Simulation summary

When TiPt5 (Cmmm) is calculated with PBEsol+DMFT, the γel is 11.844 mJ/(mol K²).